DFT results

Q: What does r2SCAN+rVV10 give for a film of lithium(110) on magnesium cyanamide (01-12), lattice match 2?
A: The shortest interfacial contact distance is 2.09 Å and the interface dipole Δ is 0.935 eV.

Q: What does r²SCAN give for CaThV2O8 (space group I-4m2)?
A: The Th 6d electron count per atom (filled states) is 1.3, the centre of gravity of the occupied Th 6d states with respect to the top of the valence band is -2.75 eV, the Th 5f electron count per atom (filled states) is 0.6, the centre of gravity of the occupied Th 5f states with respect to the top of the valence band is -1.67 eV, the V 3d electron count per atom (filled states) is 2.9 and the centre of gravity of the occupied V 3d states with respect to the top of the valence band is -2.85 eV.

Task: estimate the MS2 result for the vanadium titanium tantalum silicide VTiTaSi3 (space group Imm2).
Answer: N(E) within ~0.2 eV of EF 0.664 states/eV per atom

Task: estimate the r²SCAN result for the zinc aluminum tin nitride ZnAl2SnN4 (space group I-42m).
Answer: net magnetic moment μ 0.00 μ_B/atom

Q: What does r2SCAN+rVV10 give for Ca2Pd3Bi4 intermetallic (space group I4/mmm)?
A: The E_form is -0.59 eV atom⁻¹.

Task: estimate the r²SCAN result for the barium ruthenium oxide Ba3RuO5 (space group P2_1/m) (remark: the magnetic order is undecided).
Answer: largest site-resolved magnetic moment 1.19 Bohr magnetons, Js 0.16 T, abs((N_↑ − N_↓)/(N_↑ + N_↓)) at EF 100 % and energy change from FM to the most stable non-FM ordering 0.0 meV per magnetic atom

Task: estimate the r²SCAN result for Ni3Rh4Ir2 intermetallic (space group C2/m).
Answer: K0 262 GPa

Q: What does HSE give for lithium at the magnesium position complexed with fluorine at the oxygen position in magnesium oxide MgO?
A: The binding energy of the complex ((F_O-Li_Mg)^{×} formed from F_O^{•} + Li_Mg′, positive if bound) is 0.77 eV.

Q: What does r²SCAN give for the manganese palladium oxide MnPd3O8 (space group R-3m)?
A: The energy above the ground-state hull is 45 meV atom⁻¹, the cohesive energy Ec is 3.98 eV atom⁻¹ and the density ρ is 5.57 g/cc.

Task: estimate the r2SCAN with HSE06 band edges result for ytterbium on an indium phosphide (100) substrate (remark: this method failed a lab check: a barrier's change between two contacts on one III–V crystal; this method failed a lab check: a barrier's change between two nitrides or other such compounds on Si or Ge).
Answer: Schottky barrier Φn 0.14 eV and Schottky barrier Φp 1.19 eV

Q: What does HSE give for the calcium vanadium oxide CaV2O6 (space group C2/m)?
A: The average volume per atom is 15.1 Å3/atom.

Q: What does MS-PBEl give for the hafnium nickel germanide HfNiGe (space group P-62m)?
A: The N(E) within ~0.2 eV of EF is 0.417 states/eV per atom.

Task: estimate the r²SCAN result for Sc6Ni2Cu intermetallic (space group Immm).
Answer: Ni–Ni nearest-neighbor distance 2.27 Å, nearest-neighbour Sc–Ni distance 2.55 Å and nearest-neighbour Sc–Cu distance 2.76 Å

Q: What does PET-MAD-S 1.6 (machine-learned potential) give for BiGe2Sr (space group P4/mmm)?
A: The K0 is 49 GPa.

Task: estimate the DSH result for HfO4Si (space group I4_1/amd).
Answer: calculated band gap Eg 8.64 eV
Experiment gives HfO4Si (amorphous) a band gap of 6.0 eV.

Task: estimate the HSE06 + SOC result for hole transport in Se (space group C222_1).
Answer: absolute Seebeck coefficient S(T = 600 K) at doping level N = 1e+18 cm⁻³ 704 uV/K, absolute Seebeck coefficient S(T = 600 K) at doping level N = 1e+19 cm⁻³ 507 uV/K, absolute Seebeck coefficient S(T = 600 K) at doping level N = 1e+20 cm⁻³ 319 uV/K and absolute Seebeck coefficient S(T = 600 K) at doping level N = 1e+21 cm⁻³ 160 uV/K